rhombohedral VIrNiSi3 (R3m, No. 160) by DFT-r2SCAN -> E_f -0.49 eV/atom
rhombohedral Pb5S2Se3 (R3m, No. 160) by DFT-r2SCAN -> E_f -0.49 eV/atom
chalcopyrite CuInTe2 by DFT-r2SCAN -> E_f -0.37 eV/atom [measured: formation enthalpy -107.1 kJ/mol]
tetragonal BaPt2As2 (I4/mmm, No. 139) by revTPSS (remark: doubtful: it includes the strain energy of another functional's geometry) -> E_f -0.71 eV/atom
orthorhombic Ca2La (Cmcm, No. 63) by DFT-r2SCAN -> E_f 0.02 eV/atom
tetragonal Na2AuO2 (I4/mmm, No. 139) by DFT-r2SCAN -> E_f -1.06 eV/atom
orthorhombic TlCuHfTe3 (Pnma, No. 62) by r²SCAN+rVV10 -> E_f -0.63 eV/atom
rhombohedral B7NSb6 (R3, No. 146) by r²SCAN+D4 (remark: doubtful: it includes the strain energy of another functional's geometry) -> E_f 0.37 eV/atom
monoclinic MgV2Se4 (C2/c, No. 15) by r²SCAN+rVV10 -> E_f -1.09 eV/atom
tetragonal Ba2Ta5O9 (P4/mmm, No. 123) by DFT-r2SCAN -> E_f -2.84 eV/atom
orthorhombic Ba3GeS5 (Pnma, No. 62) by vdW-DF-cx -> E_f -1.73 eV/atom
monoclinic BaSrCaWO6 (Cm, No. 8) by DFT-PBEsol -> E_f -2.89 eV/atom
SnNb2O6 (Pmm2) by DFT-r2SCAN -> E_f -2.52 eV/atom
trigonal RbLiPtF6 (P312, No. 149) by SOGGA -> E_f -2.11 eV/atom
tetragonal Ca3AlN3 (P4/mmm, No. 123) by MS0 -> E_f -0.82 eV/atom
orthorhombic In3AlTe4 (Pmn21, No. 31) by r²SCAN+rVV10 -> E_f -0.33 eV/atom
tetragonal Mo3Ru2Cu (P4/mmm, No. 123) by rev-vdW-DF2 (remark: doubtful: it includes the strain energy of another functional's geometry) -> E_f 0.14 eV/atom
TaNb4Sn (C2/m) by DFT-r2SCAN -> E_f -0.06 eV/atom
C8H6BrN3O (P-1) by r²SCAN+rVV10 -> E_f 0.04 eV/atom
BaSr3O4 (Cmmm) by MACE-MPA-0 (machine-learned potential) -> E_f -2.77 eV/atom
monoclinic Hg6Cd30BO36 (Cm, No. 8), without spin polarization by DFT-r2SCAN -> E_f -1.08 eV/atom
monoclinic BaFeGe2 (C2/m, No. 12) by DFT-r2SCAN -> E_f -0.28 eV/atom
orthorhombic YBi2NpO8 (Cmmm, No. 65) by DFT-r2SCAN -> E_f -2.32 eV/atom
hexagonal ScVB4 (P6/mmm, No. 191) by DFT-r2SCAN -> E_f -0.88 eV/atom